Computed values

compound & space group & system & method & remark & result & experimental value \\
\hline
WIrCoCu & F$\bar{4}$3m & pressure: 4 GPa & PBEsol+DMFT & - & Sommerfeld parameter γ 19.528 mJ/(mol K²) & - \\
titanium tellurite (TiTe$_3$O$_8$) & Ia$\bar{3}$ & - & r2SCAN meta-GGA & - & 50 K vibrational entropy 25 J/(mol K); 100 K vibrational entropy 74 J/(mol K); 200 K vibrational entropy 175 J/(mol K); 298 K vibrational entropy 258 J/(mol K); 600 K vibrational entropy 438 J/(mol K); 1000 K vibrational entropy 584 J/(mol K) & - \\
vanadium(IV) sulfide (VS$_2$) & P6$_3$mc & - & PBEsol+DMFT & not the ground state & Sommerfeld parameter γ 9.246 mJ/(mol K²) & - \\
La$_3$In$_4$Ga$_2$ & C2/m & - & r2SCAN meta-GGA & - & E above hull 36 meV/atom; E$_{coh}$ 3.69 eV atom⁻¹; D(E$_F$) 0.52 per eV per atom; γ$_{band}$ 10.89 mJ/(mol K²); theoretical density 6.72 g/cc & - \\
Sc$_3$Hf$_3$MnTeSe & P$\bar{6}$ & - & PBEsol+DMFT & - & Sommerfeld parameter γ 32.103 mJ/(mol K²) & - \\
TiPdCu & Pnma & - & r2SCAN meta-GGA & - & E above hull 0.0 meV/atom; E$_{coh}$ 4.68 eV atom⁻¹; D(E$_F$) 0.44 per eV per atom; γ$_{band}$ 3.09 mJ/(mol K²); theoretical density 8.49 g/cc & - \\
CaCr$_4$O$_8$ & R$\bar{3}$m & - & r²SCAN+U & - & E above hull 108 meV/atom; D(E$_F$) 0.32 per eV per atom; γ$_{band}$ 9.8 mJ/(mol K²); theoretical density 3.88 g/cc & - \\
Sr$_5$Ca$_2$Sn$_3$N$_2$ & Cmmm & - & r2SCAN meta-GGA & - & E above hull 5 meV/atom; E$_{coh}$ 3.56 eV atom⁻¹; D(E$_F$) 0.10 per eV per atom; γ$_{band}$ 2.8 mJ/(mol K²); theoretical density 4.53 g/cc; formation energy E$_f$ calculated with spin–orbit coupling (SOC) -0.848 eV atom⁻¹ & - \\
Co$_2$GaAl & P4/mmm & - & PBEsol+DMFT & - & Sommerfeld parameter γ 5.832 mJ/(mol K²) & - \\
LaNiBi$_2$ & P4/nmm & - & PBEsol+DMFT & - & Sommerfeld parameter γ 7.568 mJ/(mol K²) & - \\
TmAl$_2$ & Fd$\bar{3}$m & - & r2SCAN meta-GGA & - & E above hull 0.0 meV/atom; D(E$_F$) 0.61 per eV per atom; γ$_{band}$ 4.32 mJ/(mol K²); theoretical density 6.35 g/cc & density = 6.286 g/cm³ (X-ray density) \\
ZrTiNbGa & Cmm2 & - & PBEsol+DMFT & - & Sommerfeld parameter γ 11.392 mJ/(mol K²) & - \\
BaGa$_4$Sb$_2$O$_{12}$ & I4/m & - & r2SCAN meta-GGA & - & C$_V$ at 50 K 48 J/(mol K); C$_V$ at 100 K 133 J/(mol K); C$_V$ at 200 K 272 J/(mol K); C$_V$ at 298 K 352 J/(mol K); C$_V$ at 600 K 435 J/(mol K); C$_V$ at 1000 K 460 J/(mol K) & - \\
Yb2Os2O7 & Imma & - & r2SCAN meta-GGA & - & E above hull 46 meV/atom; E$_{coh}$ 5.80 eV atom⁻¹; D(E$_F$) 0.83 per eV per atom; γ$_{band}$ 21.6 mJ/(mol K²); theoretical density 10.6 g/cc; formation energy E$_f$ calculated with spin–orbit coupling (SOC) -2.165 eV atom⁻¹ & - \\
La4GaTe3 & P2/c & - & r²SCAN+rVV10 & - & E above hull 10 meV/atom; E$_{coh}$ 5.01 eV atom⁻¹; D(E$_F$) 0.38 per eV per atom; γ$_{band}$ 7.20 mJ/(mol K²); theoretical density 6.26 g/cc; formation energy E$_f$ calculated with spin–orbit coupling (SOC) -1.569 eV atom⁻¹ & - \\
BaFe$_2$AsP & I4mm & - & r2SCAN meta-GGA & - & E above hull 5 meV/atom; E$_{coh}$ 4.27 eV atom⁻¹; D(E$_F$) 0.10 per eV per atom; γ$_{band}$ 1.25 mJ/(mol K²); theoretical density 5.77 g/cc & - \\
ZrCoIn & Pmma & - & r2SCAN meta-GGA & - & E above hull 50 meV/atom; E$_{coh}$ 4.59 eV atom⁻¹; D(E$_F$) 0.53 per eV per atom; γ$_{band}$ 3.75 mJ/(mol K²); theoretical density 8.20 g/cc & - \\
ZrPt$_3$Si$_2$ & C2/m & - & r2SCAN meta-GGA & - & E above hull 70 meV/atom; E$_{coh}$ 6.28 eV atom⁻¹; D(E$_F$) 0.27 per eV per atom; γ$_{band}$ 3.84 mJ/(mol K²); theoretical density 12.63 g/cc; formation energy E$_f$ calculated with spin–orbit coupling (SOC) -0.910 eV atom⁻¹ & - \\
rocksaline MgWN$_2$ & - & - & r²SCAN+rVV10, harmonic, at constant volume & - & harmonic heat capacity at 298 K by r2SCAN 67.6 J/(mol K) & - \\
LaFeAl$_4$ & Pmma & (001) surface plane, film thickness 6.9 Å & PBEsol+DMFT & - & Sommerfeld parameter γ 22.470 mJ/(mol K²) & - \\
L12 Cu$_3$Al & Pm$\bar{3}$m & - & r2SCAN meta-GGA & - & lowest optical-branch frequency at the BZ center (negative for an imaginary mode) 166.3 cm⁻¹; average linear thermal expansion coefficient at 300 K 14.43 ×10⁻⁶ K⁻¹; Grüneisen constant γ at 300 K 2.011; heat capacity at 300 K under constant pressure 95.76 J/(mol K); absolute entropy at 298.15 K 121.20 J/(mol K) & Cu3Al (phase not stated): heat capacity = 96.4 J/(mol K) (298 K) \\
Rh$_2$Sb & Fm$\bar{3}$m & - & DFT (PBEsol) & - & lowest optical-branch frequency at the BZ center (negative for an imaginary mode) 199.0 cm⁻¹; average linear thermal expansion coefficient at 300 K 7.393 ×10⁻⁶ K⁻¹; Grüneisen constant γ at 300 K 1.809; heat capacity at 300 K under constant pressure 72.21 J/(mol K); absolute entropy at 298.15 K 99.96 J/(mol K) & - \\
Hf$_3$Ti & P6$_3$/mmc & - & r2SCAN meta-GGA & - & E above hull 32 meV/atom; E$_{coh}$ 5.92 eV atom⁻¹; D(E$_F$) 0.70 per eV per atom; γ$_{band}$ 6.64 mJ/(mol K²); theoretical density 11.47 g/cc; formation energy E$_f$ calculated with spin–orbit coupling (SOC) 0.024 eV atom⁻¹ & - \\
Au$_6$GaSn$_2$ & C2/m & - & r2SCAN meta-GGA & - & E above hull 32 meV/atom; E$_{coh}$ 3.40 eV atom⁻¹; D(E$_F$) 0.29 per eV per atom; γ$_{band}$ 6.03 mJ/(mol K²); theoretical density 12.87 g/cc; formation energy E$_f$ calculated with spin–orbit coupling (SOC) -0.081 eV atom⁻¹ & - \\
Sr$_3$HfTi$_2$Pt$_6$ & Cmmm & - & PBEsol+DMFT & - & Sommerfeld parameter γ 18.91 mJ/(mol K²) & - \\
TiCo$_2$Al$_2$ & R3m & ε_[0001] = -1%, uniaxial & PBEsol+DMFT & - & Sommerfeld parameter γ 24.645 mJ/(mol K²) & - \\
PtNb$_2$S$_4$Se$_2$ & C2/m & - & PBEsol+DMFT & - & Sommerfeld parameter γ 3.465 mJ/(mol K²) & - \\
BaCaRu2O8 & R-3 & - & r2SCAN meta-GGA & - & 50 K vibrational entropy 44 J/(mol K); 100 K vibrational entropy 115 J/(mol K); 200 K vibrational entropy 235 J/(mol K); 298 K vibrational entropy 323 J/(mol K); 600 K vibrational entropy 504 J/(mol K); 1000 K vibrational entropy 649 J/(mol K) & - \\
La3ZrO & Pm-3m & - & a learned potential, harmonic, at constant volume, without any electrons' part, on a structure that the potential relaxed and DFT didn't & - & harmonic heat capacity at 298 K by a learned potential 118.0 J/(mol K) & - \\
Ti2PtAl3 & P63/mmc & - & PBEsol+DMFT & - & Sommerfeld parameter γ 20.496 mJ/(mol K²) & - \\
K4BN2Cl & P21/c & - & PET-MAD, harmonic, at constant volume, on a structure that the potential relaxed and DFT didn't & - & harmonic heat capacity at 298 K by a learned potential 169.6 J/(mol K) & - \\
CuNi6S8 & R-3 & - & r2SCAN meta-GGA & - & E above hull 108 meV/atom; E$_{coh}$ 4.05 eV atom⁻¹; D(E$_F$) 0.31 per eV per atom; γ$_{band}$ 10.9 mJ/(mol K²); theoretical density 4.71 g/cc & - \\